Computed values

- antimonyl chloride in P2₁/c: DFT (r2SCAN) cell volume V 827.6 Å³, number of atoms in the cell 36
- Cd₂Mg₂S₃Se in Pmm2: r²SCAN+SOC cell volume V (8 atoms) 198.5 Å³